| Formula | Symmetry | Case | Method | Remark | Result |
|---|---|---|---|---|---|
| rutile (TiO₂) | - | aluminum at the titanium position adjacent to hydrogen in an interstitial position (Al_Ti–Hᵢ) | HSE06 hybrid DFT | sensitive to the host's soft mode | transition level above valence band (+1/0) 0.28 eV; transition level below conduction band (+1/0) 3.11 eV; transition level above valence band (0/-1) 3.15 eV; transition level below conduction band (0/-1) 0.24 eV |
| Zr₂FeCu | Fm3̄m | - | r2SCAN meta-GGA | - | net magnetic moment 0.07 μB/atom |
| V2WB6 | P6/mmm | neutral W-on-V antisite, 27-atom cell | r2SCAN meta-GGA | - | mean outward shift of the defect site's first shell of neighbours 0.031 Å; largest shift of a host atom 0.036 Å |
| (012)-oriented Sb₂F₁₃ surface | P1̄ | outermost layer Sb, subsurface F | r2SCAN+rVV10 | The work function lies outside the usual range, so it may be wrong | tensile surface stress averaged over directions 0.1 N/m |